Computed values

Compound & Space group & Functional & Result \\
\hline
ZrSb & Cmcm, no. 63 & DFT (r2SCAN) & magnetic moment 0.1 μB per formula unit \\
TiFe$_2$PbO$_6$ & R3, no. 146 & DFT (LDA) & magnetic moment 0.00 μB/formula unit \\